| Crystal | Symmetry | Case | experimental value | Theory | Remark | Result |
|---|---|---|---|---|---|---|
| PdSnP | P2₁/c | - | - | r²SCAN | metallic, and in good metals electrons carry most of the heat | B/G ratio 2.26; compressional wave velocity 4.87 km s⁻¹; speed of sound (transverse waves) 2.57 km s⁻¹; mean acoustic wave velocity 2.87 km s⁻¹; Debye temperature (Θ_D) 319 K; lower limit of lattice thermal conductivity 0.77 W m-1 K-1 |
| SrLaAgAl | F4̄3m | - | - | HSE06 | - | atomic volume 29.4 A^3/atom |
| tetragonal Pd₄S(110)/hexagonal BeO(101̄0) interface | - | - | - | r²SCAN+rVV10 | - | minimum distance across the interface d_min 2.12 angstrom; interface dipole 0.16 eV |
| La₃NiRh₆Pt₂ | R3̄m | - | - | r²SCAN | - | perceptual lightness L* 82; CIELAB a* 1; CIELAB b* (+ yellow, − blue) 4; C* value in CIELAB color space 4 |
| Hf3Ni2RhAl3 | P-62m | - | - | r²SCAN | - | product of resistivity and electron mean free path along the least favourable axis 41.1 ×10⁻¹⁶ Ω m² |
| AgPuTeSe | C2/m | - | - | r²SCAN+rVV10 | - | hole effective mass along [010] 0.67 m₀; m_h* (∥ a) 2.1 m₀ |
| monolayer Sb₂Te₃/Ti(0001) interface | - | - | - | r²SCAN+rVV10 | the sheet didn't stay whole | unrelaxed W_sep 4.39 J m-2; monolayer–substrate separation 2.14 angstrom; work function Φ of the contact 4.61 eV; vacuum level change (sheet-covered minus bare surface) -0.128 eV |
| BaGd₂ZnO₅ | Pnma | - | static permittivity = 17.2 (ceramic, at 9.8 GHz) | r²SCAN and HSE06 | - | ε_s 21.3 |
| BiMn(AsO4)2 | I-4m2 | - | - | r²SCAN+U | - | volume magnetization μ_0M 0.36 T; spin polarization P at the Fermi energy 35 % |
| Mg6AgZn | I4/mmm | - | - | r²SCAN | - | Ag 4d partial density of states at the Fermi level per eV per Ag atom 0.025; Zn 3d partial density of states at the Fermi level per eV per Zn atom 0.004 |
| Nb₃C₂ | R3̄m | - | - | rev-vdW-DF2 | - | net magnetization 0.00 Bohr magnetons per atom |
| Ti₂Ru₄Ni₂Al₃Si | I4mm | - | - | PET-OMat-S (machine-learned potential) | - | polycrystalline shear wave velocity 3.494 km s⁻¹; Θ_D (elastic) 488.9 K |
| C11H12Cl2N2OS2 | P-1 | - | - | r²SCAN+rVV10 | - | atomic volume 11.2 A^3/atom |
| cubic TiW(100) [bcc (100)]/orthorhombic Ca₂Sn(100) interface | - | - | - | r²SCAN+rVV10 | this method failed a lab check: work of separation | W_sep 1.64 J m-2 |
| SiP | P3̄m1 | - | - | r²SCAN+rVV10 shifted to the HSE06 gap | - | long-wavelength refractive index 2.97; optical permittivity ε_opt 8.84; index of refraction n for 589 nm light 3.26; birefringence in the long-wavelength limit 0.261; double refraction for 589 nm light 0.281; direct absorption onset at α = 1 μm⁻¹ 2.72 eV |
| Sr₆Se₅S | C2/m | holes | - | HSE06+SOC | - | Seebeck coefficient at 600 K and a carrier concentration of 1e+18 cm⁻³ 597 μV K⁻¹; Seebeck coefficient at 600 K and a carrier concentration of 1e+19 cm⁻³ 400 μV K⁻¹; Seebeck coefficient at 600 K and a carrier concentration of 1e+20 cm⁻³ 211 μV K⁻¹; Seebeck coefficient at 600 K and a carrier concentration of 1e+21 cm⁻³ 77 μV K⁻¹ |
| ZnHgTi₂O₆ | R3 | - | - | HSE06 | - | calculated direct band gap 4.070 eV |
| Zr₃TaFe₄ | P4/mmm | - | - | r²SCAN | - | NN Ta–Fe separation 2.65 angstrom; NN Zr–Fe separation 2.73 angstrom |
| Ti2GeN | P63/mmc | - | - | r²SCAN | - | formation energy per atom -1.30 eV/atom |
| LaAgO₂ | R3̄m | - | - | r²SCAN | - | per-atom electron population of the occupied O(2p) states 4.8; occupied O 2p band centre relative to the VBM -1.81 eV |
| Yb₄Mg₃H₁₄ | P6̄2m | - | - | r²SCAN shifted to the HSE06 gap | - | refractive index for 589 nm light polarised normal to the c axis 2.88; n_c(589 nm) 2.92 |
| Cs₂Sn₂Te₅S | P1 | - | - | PBEsol | - | m_e* 0.55 m₀ |
| Ca₂(Se₂O₅)(SeO₃) | P1̄ | F_O center, site 2i at 0.25 0.07 0.96 | - | HSE06 | - | (+/0) defect level above the top of the valence band 2.67 eV; (+/0) defect level below the bottom of the conduction band 2.26 eV; (0/-) defect level above the top of the valence band 2.83 eV; (0/-) defect level below the bottom of the conduction band 2.09 eV |
| Hf3Zn2Sn | P4/mmm | - | - | PBEsol | - | c-axis resistivity scaling figure of merit (ρ_0λ) 33.62 10⁻¹⁶ Ω m² |
| YNiSn₄ | Cmmm | - | - | r²SCAN | - | plasma frequency 4.10 eV; v_F,rms 6.36 ×10⁵ m/s; ρλ 21.5 ×10⁻¹⁶ Ω m²; lowest plasma frequency ω_p 2.30 eV; max. plasma freq. 5.00 eV; resistivity–mean free path product along the best axis 14.8 ×10⁻¹⁶ Ω m² |
| Ba₃IrC₃N₃ | P6₃/m | - | - | r²SCAN+SOC | - | atomic volume 21.5 A^3/atom |
| BaFeIrAs₂ | I4̄m2 | - | - | r²SCAN | - | principal component of the electric field gradient at the arsenic site 5.41 ×10²¹ V/m²; As-site field-gradient asymmetry parameter 0.64; absolute value of the nuclear quadrupole coupling constant of arsenic 40.7 MHz; max. NQR freq. (As) 21.7 MHz |
| SrLaFeSnO₆ | Pc | - | - | r²SCAN+U and HSE06 | - | optical permittivity ε_opt 4.45; ionic contribution to the dielectric constant 18.6; refraction index 2.11; Δn 0.017; sub-gap reflectivity R 0.127; electronic polarizability volume 16.4 Å³ per formula unit |
| BaMgIn3 | I4mm | - | - | r²SCAN | - | ρ_ab (phonon-limited, 300 K) 27.23 micro-ohm cm; c-axis electron-phonon resistivity at 300 K 85.23 micro-ohm cm; λ_ep 0.485; electron mean free path at 300 K 7.089 nm |
| Pd₄AuSe₈ | F4̄3m | - | - | r²SCAN | - | wavelength of the reflectance dip 460 nm; dip reflectivity R_dip 48 % |
| Y₈CuSe₄S₃ | R3̄m | - | - | r²SCAN | - | plasma frequency 3.13 eV; v_F,rms 3.80 ×10⁵ m/s; ρλ 22.2 ×10⁻¹⁶ Ω m²; lowest plasma frequency ω_p 2.95 eV; max. plasma freq. 3.22 eV; resistivity–mean free path product along the best axis 20.6 ×10⁻¹⁶ Ω m² |
| MgV2O4 | P3m1 | Mn substituting for V (site 6 of 6), 1 in 12 | - | r²SCAN+rVV10 | - | electronic DOS in a window of about ±0.4 eV centered on the Fermi energy 0.393 states/eV per atom; spin polarization around the Fermi energy 99.71 %; net spin magnetisation per cell 26 μ_B; largest local spin magnetic moment μ_spin 4.085 μ_B |